DFT results

Cd2Re6Mo2Ti9 in I4/mmm
functional: r2SCAN+rVV10
unit cell volume: 596.6 Å³
number of formula units Z: 2

BeCsSb in P-6m2
functional: GGA-PBEsol
unit cell volume: 92.28 Å³
number of formula units Z: 1

elpasolite YNaRb2F6
functional: r2SCAN meta-GGA
unit cell volume (40 atoms): 689.0 Å³

NbBr5 in P-1
functional: r2SCAN+rVV10
unit cell volume: 367.6 Å³
number of atoms in the cell: 12

RhW in P-6m2
functional: DFT-LDA
unit cell volume: 28.53 Å³
number of formula units Z: 1

1T-SiTe2 in P-3m1
functional: HSE06+D3(BJ)
unit cell volume: 76.00 Å³
number of formula units Z: 1

hexagonal antiperovskite Ba3NaN
functional: PET-OMat-S (machine-learned potential)
unit cell volume (Z = 2): 436.6 Å³

PtCo2Si6 in P-3m1
functional: PET-OMat-S (machine-learned potential)
unit cell volume (Z = 1): 125.3 Å³
volume per atom: 13.92 Å³

Na3AgF6 in P21/c
functional: r2SCAN meta-GGA
unit cell volume: 261.8 Å³
number of atoms in the cell: 20
volume per atom: 13.09 Å³

Pt5RhFe2 in Pbam
functional: r2SCAN meta-GGA
unit cell volume (16 atoms): 232.2 Å³
volume per atom: 14.51 Å³

NbAl2LiO6 in R3
functional: GGA-PBEsol
unit cell volume (hexagonal axes): 284.1 Å³
number of atoms in the cell: 30
volume per atom: 9.469 Å³

B1 GaN
functional: r2SCAN meta-GGA
unit cell volume: 75.31 Å³
number of formula units Z: 4

CuO in P4/nmm
functional: r2SCAN+rVV10
unit cell volume: 45.48 Å³
number of formula units Z: 2
volume per atom: 11.37 Å³

SnCo3Sc3Ge2 in P-62m
functional: r2SCAN meta-GGA
unit cell volume (Z = 1): 148.0 Å³

Na2HgTe in Fm-3m
functional: PET-OMat-S (machine-learned potential)
unit cell volume: 451.7 Å³
number of formula units Z: 4

ordered W0.5Mo0.5N in P63/mmc
functional: PET-OMat-S (machine-learned potential)
unit cell volume: 81.57 Å³
number of atoms in the cell: 8
volume per atom: 10.20 Å³

NaScPd2 in Fm-3m
functional: GGA-PBE
unit cell volume (16 atoms): 287.0 Å³

Bi2Sn2Ir3 in P-3m1
functional: r2SCAN meta-GGA
unit cell volume: 157.4 Å³
number of formula units Z: 1
volume per atom: 22.48 Å³

Ca3GeO5 in P-43m
functional: BEEF-vdW
unit cell volume (9 atoms): 134.8 Å³

AuTeH in P-1
functional: HSE06+D3(BJ)
unit cell volume (Z = 2): 134.1 Å³
volume per atom: 22.35 Å³

tetragonal Mo2B in I4/mcm
functional: GGA-PBEsol
unit cell volume (12 atoms): 143.6 Å³

Cs2SnCl3Br in I4mm
functional: r2SCAN+D3(BJ)
unit cell volume: 536.5 Å³
number of atoms in the cell: 14
volume per atom: 38.32 Å³

ZrSc2N3 in Immm
functional: GGA-PBEsol
unit cell volume: 136.0 Å³
number of atoms in the cell: 12
volume per atom: 11.33 Å³

SrPtSi2 in Cmcm
functional: r2SCAN+rVV10
unit cell volume: 317.1 Å³
number of atoms in the cell: 16

NbTi5Sb2 in P-4m2
functional: PET-MAD-S 1.6 (machine-learned potential)
unit cell volume (8 atoms): 141.6 Å³

SnTi4C3 in P3m1
functional: r2SCAN meta-GGA
unit cell volume (Z = 1): 99.92 Å³

half-Heusler PdScSb
functional: r2SCAN meta-GGA
unit cell volume (12 atoms): 255.1 Å³
volume per atom: 21.26 Å³

Zr2Ba3O6 in I4/mmm
functional: r2SCAN meta-GGA
unit cell volume: 385.0 Å³
number of formula units Z: 2
volume per atom: 17.50 Å³

GaHgSbTe in R3m
functional: r2SCANh
unit cell volume (hexagonal axes): 379.3 Å³
number of formula units Z: 3

Ti in P6/mmm
functional: PET-OMat-S (machine-learned potential)
unit cell volume (3 atoms): 51.43 Å³
volume per atom: 17.14 Å³

MnLa2BaO5 in I4/mcm
functional: r2SCAN+U
unit cell volume (36 atoms): 566.6 Å³

PtGdAs in P-6m2
functional: r2SCAN meta-GGA
unit cell volume (3 atoms): 62.16 Å³
volume per atom: 20.72 Å³